Simulation summary

P63/mmc Re(10-10) on P-4m2 InGaP2(001) [zincblende (100)]
functional: r2SCAN+rVV10
closest atomic contact across the interface: 2.34 Å
dipole-induced potential shift at the interface: 0.514 eV

Ta$_5$N$_6$(0001) on top of PbSb$_2$O$_6$(11$\bar{2}$0), lattice match 3
functional: r2SCAN+rVV10
closest atomic contact across the interface: 1.81 Å
dipole-induced potential shift at the interface: -2.00 eV

Mg(0001) on top of TaN(11$\bar{2}$0) (P$\bar{6}$2m)
functional: r2SCAN+rVV10
closest atomic contact across the interface: 2.09 Å

MoP(10$\bar{1}$1) on top of KBiS$_2$(10$\bar{1}$4)
functional: r2SCAN+rVV10
closest atomic contact across the interface: 2.40 Å

Fe(110) on top of K$_2$Te(110)
functional: r2SCAN+rVV10
closest atomic contact across the interface: 2.74 Å
dipole-induced potential shift at the interface: 2.77 eV

Mg(10$\bar{1}$0) on top of Bi$_2$In$_4$S$_9$(101)
functional: r2SCAN+rVV10
closest atomic contact across the interface: 2.39 Å
dipole-induced potential shift at the interface: 0.48 eV

Cu(111) on top of Mg$_2$PN$_3$(100)
functional: r2SCAN+rVV10
closest atomic contact across the interface: 2.03 Å
dipole-induced potential shift at the interface: 2.40 eV

P4/mmm TiAl(001) on Fm-3m CeO2(111)
functional: r2SCAN+rVV10
closest atomic contact across the interface: 1.86 Å
dipole-induced potential shift at the interface: 0.209 eV

tetragonal BaTiO$_3$(100) on top of CuInSe$_2$(110), lattice match 2
functional: r2SCAN+rVV10
closest atomic contact across the interface: 2.11 Å

Mo$_3$Ga(110) on top of RhF$_3$(10$\bar{1}$4)
functional: r2SCAN+rVV10
closest atomic contact across the interface: 2.04 Å
dipole-induced potential shift at the interface: -3.66 eV

CoSn$_2$(110) on top of InGaSb$_2$(001) [zincblende (100)]
functional: r2SCAN+rVV10
closest atomic contact across the interface: 2.44 Å
dipole-induced potential shift at the interface: 0.11 eV

Y$_3$Al$_5$O$_{12}$(110) on top of ZnSb(010)
functional: r2SCAN+rVV10
closest atomic contact across the interface: 1.88 Å

P63/mmc Pt2Si3(10-10) on F-43m InP(110)
functional: r2SCAN+rVV10
closest atomic contact across the interface: 2.21 Å
dipole-induced potential shift at the interface: 0.405 eV

TiAl(101) on top of GaPO$_4$(10$\bar{1}$0), lattice match 3
functional: r2SCAN+rVV10
closest atomic contact across the interface: 1.88 Å
dipole-induced potential shift at the interface: 0.377 eV

I4/mmm In(101) on Fm-3m PbF2(111), fit 3
functional: r2SCAN+rVV10
closest atomic contact across the interface: 2.41 Å
dipole-induced potential shift at the interface: 0.263 eV

Pm-3m SrTl(110) on C2/c ZrMo2O8(001)
functional: r2SCAN+rVV10
closest atomic contact across the interface: 2.37 Å
dipole-induced potential shift at the interface: -2.14 eV